At the HSE level, CsAgTe [No. 129] shows a wavenumber of the lowest-lying optical phonon at the Brillouin zone centre (negative if imaginary) of 30.26 cm^-1.
According to r²SCAN, Au3GaAlSb5 [No. 160] (in the unit cell of In3GaAlSb5) has a wavenumber of the lowest-lying optical phonon at the Brillouin zone centre (negative if imaginary) of 15.10 cm^-1.
At the LDA level, ditantalum silicide [No. 140] shows a wavenumber of the lowest-lying optical phonon at the Brillouin zone centre (negative if imaginary) of 110.3 cm^-1.
According to HSE06+D3, carbon subsulfide [No. 64] (under 0.5 GPa pressure) has a wavenumber of the lowest-lying optical phonon at the Brillouin zone centre (negative if imaginary) of 23.33 cm^-1.
At the r²SCAN level, CoPtNiSi3 [No. 160] shows a wavenumber of the lowest-lying optical phonon at the Brillouin zone centre (negative if imaginary) of 99.88 cm^-1.
At the r²SCAN level, ThCr2Si2-type LaCo2P2 (under 4 GPa pressure) shows a wavenumber of the lowest-lying optical phonon at the Brillouin zone centre (negative if imaginary) of 128.2 cm^-1.
According to PET-OMAD-S (machine-learned potential), HfV2Ga4 [No. 139] has a wavenumber of the lowest-lying optical phonon at the Brillouin zone centre (negative if imaginary) of 97.46 cm^-1.
At the PET-OMAD-S (machine-learned potential) level, NaInS2 [No. 122] shows a wavenumber of the lowest-lying optical phonon at the Brillouin zone centre (negative if imaginary) of 75.69 cm^-1.
At the SevenNet-l3i5 (machine-learned potential) level, Ti3Au2 [I4/mmm] (remark: doubtful: it relaxed to a cell whose proportions differ from the given one's by over 8%) shows a wavenumber of the lowest-lying optical phonon at the Brillouin zone centre (negative if imaginary) of 74.33 cm^-1.
At the MACE-MPA-0 (machine-learned potential) level, K2LaRuO6 [Fm-3m] shows a wavenumber of the lowest-lying optical phonon at the Brillouin zone centre (negative if imaginary) of 31.60 cm^-1.
At the SevenNet-l3i5 (machine-learned potential) level, ordered W0.5Mo0.5Pt2 [No. 123] (uniaxial [001] strain of +0.8%) shows a wavenumber of the lowest-lying optical phonon at the Brillouin zone centre (negative if imaginary) of 40.82 cm^-1.
According to HSE, Cs4TlI4Cl [I4] (+0.8% uniaxial strain along [100]) has a wavenumber of the lowest-lying optical phonon at the Brillouin zone centre (negative if imaginary) of 25.37 cm^-1.
According to PET-OMat-S (machine-learned potential), W2AlGaS8 [No. 8] (+2.25% [010]/[100] shear strain) has a wavenumber of the lowest-lying optical phonon at the Brillouin zone centre (negative if imaginary) of 78.61 cm^-1.
At the PET-OMAD-S+D3(BJ) (machine-learned potential) level, bismuth selenobromide [No. 186] shows a wavenumber of the lowest-lying optical phonon at the Brillouin zone centre (negative if imaginary) of 24.70 cm^-1.
According to PET-OMat-S (machine-learned potential), ScPt2Sn [P63/mmc] has a wavenumber of the lowest-lying optical phonon at the Brillouin zone centre (negative if imaginary) of 45.32 cm^-1.
According to SevenNet-l3i5 (machine-learned potential), nickel germanide [No. 129] has a wavenumber of the lowest-lying optical phonon at the Brillouin zone centre (negative if imaginary) of 105.6 cm^-1.